Calculated properties

K2Na4Be2O5 (P42/mnm), K-site vacancy by r2SCAN with HSE06 band edges (remark: further charges may be stable) => (-/0) charge transition level above the VBM 1.40 eV, (-/0) charge transition level below the CBM 2.74 eV
CuInGeSe4 (I-4), antisite Ge on the In sublattice by HSE06 => (0/+) charge transition level above the VBM 1.32 eV, (0/+) charge transition level below the CBM 0.41 eV, (-/0) charge transition level above the VBM 1.45 eV, (-/0) charge transition level below the CBM 0.29 eV
Cu6Zn3Sn3Se4S8 (Cm), Al on Zn's site, site 2a at 0.18 0 0.84 by HSE06 => (0/+) charge transition level above the VBM 0.92 eV, (0/+) charge transition level below the CBM 0.01 eV
Au2(Se2O5)(SeO3)2 (C2/c), Au vacancy, site 4c at 0.25 0.25 0 by r2SCAN with HSE06 band edges (remark: further charges may be stable) => (+/2+) charge transition level above the VBM 0.61 eV, (+/2+) charge transition level below the CBM 2.37 eV, (-/+) charge transition level above the VBM 1.46 eV, (-/+) charge transition level below the CBM 1.52 eV, (2-/-) charge transition level above the VBM 2.33 eV, (2-/-) charge transition level below the CBM 0.65 eV
ZnWO3F2 (Cmcm), H in an interstitial position by HSE06 => (0/+) charge transition level above the VBM 3.94 eV, (0/+) charge transition level below the CBM 1.10 eV
In2AlN3 (Cmc21), Sn on In's site by DD-RSH-CAM => (0/+) charge transition level above the VBM 2.30 eV, (0/+) charge transition level below the CBM 0.02 eV
cubic Y2O3 (Ia-3), complex of a Ge atom occupying an Y lattice site and a Ge atom occupying an Y lattice site by HSE06 (remark: some electrons of Ge_Y–Ge_Y(-4) may be the host's own; the host may rearrange around Ge_Y–Ge_Y(-4)) => (4-/2-) charge transition level above the VBM 5.21 eV, (4-/2-) charge transition level below the CBM 0.45 eV
scheelite HfGeO4, Al atom occupying a Hf lattice site by r2SCAN with HSE06 band edges => (2+/3+) charge transition level above the VBM 0.99 eV, (2+/3+) charge transition level below the CBM 5.23 eV, (-/0) charge transition level above the VBM 1.23 eV, (-/0) charge transition level below the CBM 4.98 eV